DFT (r2SCAN) predicts that Sn2YZn in P4/nmm has a rms displacement along one axis at 298 K (Y) of 0.096 Å, a rms displacement along one axis at 298 K (Zn) of 0.198 Å and a rms displacement along one axis at 298 K (Sn) of 0.159 Å. DFT (r2SCAN) gives O12UY6 in R-3 a rms displacement along one axis at 298 K (Y) of 0.067 Å, a rms displacement along one axis at 298 K (U) of 0.054 Å and a rms displacement along one axis at 298 K (O) of 0.083 Å. DFT (r2SCAN) predicts that ErCu3O2(SeO3)2Cl in Pmmn has a rms displacement along one axis at 298 K (Er) of 0.076 Å, a rms displacement along one axis at 298 K (Cu) of 0.102 Å, a rms displacement along one axis at 298 K (Se) of 0.081 Å, a rms displacement along one axis at 298 K (Cl) of 0.193 Å and a rms displacement along one axis at 298 K (O) of 0.103 Å. DFT (r2SCAN) gives Ca2S4Zr in Pbam a rms displacement along one axis at 298 K (Ca) of 0.111 Å, a rms displacement along one axis at 298 K (Zr) of 0.105 Å and a rms displacement along one axis at 298 K (S) of 0.093 Å. DFT (r2SCAN) predicts that CrSSb in P2_13 has a rms displacement along one axis at 298 K (Cr) of 0.074 Å, a rms displacement along one axis at 298 K (Sb) of 0.076 Å and a rms displacement along one axis at 298 K (S) of 0.079 Å. DFT (r2SCAN) predicts that hexagonal Laves phase Be2Fe has a rms displacement along one axis at 298 K (Fe) of 0.055 Å and a rms displacement along one axis at 298 K (Be) of 0.071 Å. DFT (r2SCAN) predicts that RbLa9Ir4O24 in I4/m has a rms displacement along one axis at 298 K (Rb) of 0.148 Å, a rms displacement along one axis at 298 K (La) of 0.082 Å, a rms displacement along one axis at 298 K (Ir) of 0.064 Å and a rms displacement along one axis at 298 K (O) of 0.098 Å. DFT (r2SCAN) gives Al3Ba3Ga2 in P6_3/mmc a rms displacement along one axis at 298 K (Ba) of 0.154 Å, a rms displacement along one axis at 298 K (Ga) of 0.109 Å and a rms displacement along one axis at 298 K (Al) of 0.107 Å. DFT (r2SCAN) predicts that As2La2MnO2Zn in P-4m2 has a rms displacement along one axis at 298 K (La) of 0.077 Å, a rms displacement along one axis at 298 K (Mn) of 0.092 Å, a rms displacement along one axis at 298 K (Zn) of 0.101 Å, a rms displacement along one axis at 298 K (As) of 0.088 Å and a rms displacement along one axis at 298 K (O) of 0.085 Å. DFT (r2SCAN) gives rock-salt HNa a rms displacement along one axis at 298 K (Na) of 0.133 Å and a rms displacement along one axis at 298 K (H) of 0.172 Å. DFT (r2SCAN) predicts that F6O4SrZr3 in Fm-3m has a rms displacement along one axis at 298 K (Sr) of 0.099 Å, a rms displacement along one axis at 298 K (Zr) of 0.055 Å, a rms displacement along one axis at 298 K (O) of 0.069 Å and a rms displacement along one axis at 298 K (F) of 0.093 Å. r2SCAN+rVV10 predicts that K2PrCl5 in Pnma has a rms displacement along one axis at 298 K (K) of 0.151 Å, a rms displacement along one axis at 298 K (Pr) of 0.112 Å and a rms displacement along one axis at 298 K (Cl) of 0.139 Å.